Crystal & Symmetry & Case & Method & Remark & Result \\
\hline
Bi2S3 & #167 & - & r²SCAN+rVV10 & - & magnitude of e²qQ/h at the S site 10.2 MHz; highest ν_NQR(S) 5.10 MHz \\
RbCu2VS4 & #40 & H(i) defect & r²SCAN with HSE06 band edges & - & (+1/0) thermodynamic transition level above the valence band edge 0.96 eV; donor ionization energy (+1/0) 1.18 eV \\
HgPbS2 & #115 & - & DFT-LDA & doubtful & hole effective mass m_h* harmonically averaged over directions 0.702 m_e \\
Cs3Tb2Br9 & #167 & - & r²SCAN+rVV10 & - & shear modulus 7.8 GPa; Young's modulus of elasticity 20.3 GPa; transverse contraction ratio 0.29; crystal density 4.71 g/cm³; incompressibility K 16.2 GPa; universal anisotropy index A^U 0.48 \\
GeO & Pca21 & Ni on Ge's site & r²SCAN+rVV10 with HSE06 band edges & - & 300 K emission peak width (FWHM) for capture of a VBM hole by the -2 charge state 0.43 eV \\
Mn2Pt10AsP & #139 & - & SevenNet-l3i5 (machine-learned potential) & - & polycrystalline transverse sound velocity 1.493 km/s; Debye temperature from elastic constants 200.9 K \\
cubic InP(100) covered by cubic Mg3NF3(100) & - & - & r²SCAN+rVV10 with HSE06 band edges & - & hole barrier from the film into the substrate -1.94 eV; electron barrier from the substrate into the film 2.16 eV \\
Li2C2 & #71 & calculated at 300 K & r2SCAN meta-GGA & - & frequency at 90% cumulative lattice thermal conductivity 289 1/cm \\
Y4ZnGa3 & #123 & - & r2SCAN meta-GGA & - & bare plasma frequency ω_pl 3.47 eV; rms Fermi velocity ⟨v_F²⟩^(1/2) 4.72 ×10⁵ m/s; electrical resistivity times electron MFP 21.6 ×10⁻¹⁶ Ω m²; minimum plasma energy ħω_p 3.40 eV; plasma frequency along the direction where it is highest 3.60 eV; resistivity × MFP along the best axis 20.6 ×10⁻¹⁶ Ω m² \\
wurtzite-derived MgGeN2 & - & Li(Mg) defect & r²SCAN with HSE06 band edges & further charges may be stable & unpaired electron number in the q = 0 state 1; unpaired electron number in the q = -1 state 0.00 \\
LuWO4 & #13 & at a pressure of 15 GPa & r2SCAN meta-GGA & - & lattice constant a 4.957 Å; lattice constant b 5.281 Å; unit-cell parameter c 5.056 Å; crystal density 10.72 g/cm³; average nearest-neighbor distance 1.930 Å; shortest center-to-vertex distance in the O coordination polyhedron 1.828 Å \\
Y2Au6Al3 & #167 & - & r2SCAN meta-GGA & - & PDOS(E_F) of yttrium 4d orbitals per eV per atom of Y 0.93; PDOS(E_F) of gold 5d orbitals per eV per atom of Au 0.069; PDOS(E_F) of aluminum 3p orbitals per eV per atom of Al 0.32 \\
GdYScSbO7 & #74 & - & r2SCAN meta-GGA & - & energy offset ΔE to the next same-spin valence band 0.25 eV \\
HfSiO4 & #141 & V(O) defect & HSE06 hybrid DFT & - & metastable (+2/+1) thermodynamic transition level above the valence band edge 3.64 eV; metastable (+2/+1) thermodynamic transition level below the conduction band edge 3.60 eV; metastable (+1/0) thermodynamic transition level above the valence band edge 3.04 eV; metastable donor ionization energy (+1/0) 4.20 eV; metastable acceptor ionization energy (0/-1) 6.40 eV; metastable (0/-1) thermodynamic transition level below the conduction band edge 0.84 eV \\
TiSnTaS6 & #146 & - & r²SCAN+D3(BJ) & - & ΔE_f -1.10 eV per atom \\
Zr2Al4C5 & #166 & - & r2SCAN meta-GGA & - & density of electronic states at ε_F 0.17 per eV per atom \\
orthorhombic Ru2Si(001) with a tetragonal YSi2(001) overlayer & - & - & r²SCAN+rVV10 & - & interface separation energy 3.91 J m-2; shortest distance across the interface 2.26 Å; Φ(film) − Φ(substrate) -0.18 eV \\
SrAg4Zn & #156 & Y(Sr) defect, sublattice concentration 1/9 & DFT (PBEsol) & - & ΔE_sub 0.21 eV \\
CaY2SnO6 & #146 & biaxial ε_∥ = +3%, (10-10) plane & r2SCAN meta-GGA & without LO-TO splitting & highest-frequency Γ mode without LO–TO splitting 578 1/cm \\
In(101)/LiTaO3(11−20) (lithium niobate type) & - & - & r²SCAN+rVV10 & - & separation between the metal and substrate slabs 2.22 Å \\
NaCu6Se4 & #166 & - & r2SCAN meta-GGA & - & mean Na Bader volume 9.3 Å³; mean Cu Bader volume 14.0 Å³; mean Se Bader volume 25.3 Å³ \\
CaLaFe2O6 & P21/m & - & r²SCAN+U & - & density of electronic states at ε_F 0.053 per eV per atom \\
Ag2ZnSiTe4 & I-4 & - & r²SCAN+rVV10 shifted to the HSE06 gap & - & zero-frequency electronic refractive index 2.96; ε_∞ 8.74; index of refraction at 589 nm 3.60; optical anisotropy Δn in the long-wavelength limit 0.020; Δn at 589 nm 0.025; E_onset (direct absorption, α = 1/μm) 1.72 eV \\
Mg3Ga4Al2 & C2/m & - & r2SCAN meta-GGA & - & stiffness matrix element C11 86.1 GPa; stiffness matrix element C12 32.4 GPa; stiffness matrix element C13 46.8 GPa; stiffness matrix element C22 107 GPa; stiffness matrix element C23 41.0 GPa; stiffness matrix element C33 111 GPa \\